DFT results

- tetragonal ZnInGa5 [#123]: r²SCAN EFG V_zz (In) -6.11 ×10²¹ V/m², (V_xx − V_yy)/V_zz at the In site 0.00, absolute value of the nuclear quadrupole coupling constant of indium 114 MHz, highest ν_NQR(In) 19.0 MHz
- orthorhombic Fe3Ni [#71]: r²SCAN EFG V_zz (Ni) 0.81 ×10²¹ V/m², (V_xx − V_yy)/V_zz at the Ni site 0.64, absolute value of the nuclear quadrupole coupling constant of nickel 3.17 MHz, highest ν_NQR(Ni) 1.69 MHz
- triclinic Cr(SO4)F [#2]: r²SCAN+U EFG V_zz (S) -0.85 ×10²¹ V/m², (V_xx − V_yy)/V_zz at the S site 0.98, absolute value of the nuclear quadrupole coupling constant of sulfur 1.43 MHz, highest ν_NQR(S) 0.825 MHz, EFG V_zz (F) 12.6 ×10²¹ V/m², (V_xx − V_yy)/V_zz at the F site 0.35
- orthorhombic C5H5BF4KNO [#57]: r²SCAN+rVV10 EFG V_zz (K) -1.24 ×10²¹ V/m², (V_xx − V_yy)/V_zz at the K site 0.48, absolute value of the nuclear quadrupole coupling constant of potassium 1.80 MHz, highest ν_NQR(K) 0.935 MHz, EFG V_zz (B) -1.41 ×10²¹ V/m², (V_xx − V_yy)/V_zz at the B site 0.14